Simulation summary

MgSn$_4$Te$_5$ (I4/m) by r2SCAN+rVV10 => volume of the conventional unit cell 614.8 Å³, number of formula units Z 2
HgGe$_2$O$_5$ (Pbam) by DFT-HSE06 => volume of the conventional unit cell 353.3 Å³, number of atoms in the cell 32
Pt$_8$Ge$_5$As$_3$Se$_8$ (P1) by DFT-r2SCAN => volume of the conventional unit cell 452.6 Å³, number of atoms in the cell 24
GaAl4AsSb4 (P1) by DFT-PBE (remark: doubtful: it relaxed to a cell whose proportions differ from the given one's by over 8%) => volume of the conventional unit cell (10 atoms) 287.5 Å³
MgGeP$_2$ (R$\bar{3}$m) by DFT-PBEsol => volume of the conventional unit cell (hexagonal axes, Z = 3) 210.5 Å³, volume per atom 17.54 Å³
MnPtAs (F$\bar{4}$3m) by DFT-PBE => volume of the conventional unit cell 217.0 Å³, number of formula units Z 4, volume per atom 18.08 Å³
4H-Cu (P63/mmc) by DFT-PBEsol => volume of the conventional unit cell 45.43 Å³, number of atoms in the cell 4
Ga$_2$Al$_3$As$_5$ (I$\bar{4}$m2) by GFN1-xTB (tight binding) => volume of the conventional unit cell 451.8 Å³, number of formula units Z 2
CoPtNi$_3$Al$_3$ (Amm2) by DFT-r2SCAN => volume of the conventional unit cell 191.5 Å³, number of formula units Z 2
SiSn (Imm2) by DFT-r2SCAN => volume of the conventional unit cell 324.9 Å³, number of formula units Z 6, volume per atom 27.08 Å³
BaCaCu$_2$Si$_2$ (P$\bar{3}$m1) by DFT-r2SCAN => volume of the conventional unit cell (6 atoms) 135.2 Å³
BaMgAg$_2$Al (C2) by PET-OMAD-S (machine-learned potential) => volume of the conventional unit cell 726.9 Å³, number of atoms in the cell 30
K$_2$Li$_2$GeSe$_4$ (Fddd) by DFT-PBE => volume of the conventional unit cell (72 atoms) 1977 Å³
Ba$_3$Ti$_2$ZrO$_9$ (Cmmm) by DFT-PBE => volume of the conventional unit cell (Z = 2) 411.3 Å³, volume per atom 13.71 Å³
InS (C2/m) by DFT-r2SCAN => volume of the conventional unit cell 199.5 Å³, number of atoms in the cell 8, volume per atom 24.94 Å³
MgHgTe$_{10}$ (C2/m) by DFT (LDA) => volume of the conventional unit cell 746.6 Å³, number of formula units Z 2
Zn3WO6 (C2) by DFT-r2SCAN => volume of the conventional unit cell (Z = 14) 1616 Å³
GeSi$_5$C$_2$ (Amm2) by DFT-HSE06 => volume of the conventional unit cell 240.6 Å³, number of formula units Z 2, volume per atom 15.04 Å³
Y2MoO3(SeO3)3 (P-1) by DFT-r2SCAN => volume of the conventional unit cell 474.1 Å³, number of formula units Z 2, volume per atom 13.17 Å³
ScV2O6 (P21/c) by r2SCAN+U => volume of the conventional unit cell (36 atoms) 370.4 Å³
Ni$_3$In$_2$Te$_2$ (R$\bar{3}$m) by DFT-r2SCAN => volume of the conventional unit cell (hexagonal axes, 21 atoms) 403.3 Å³
C15 HfW$_2$ (Fd$\bar{3}$m) by r2SCAN+rVV10 => volume of the conventional unit cell 433.2 Å³, number of atoms in the cell 24, volume per atom 18.05 Å³
Lu$_2$Se$_3$ (P$\bar{3}$m1) by DFT-r2SCAN => volume of the conventional unit cell (5 atoms) 140.2 Å³
CoAu5 (P4/mmm) by OFR2 => volume of the conventional unit cell 97.12 Å³, number of atoms in the cell 6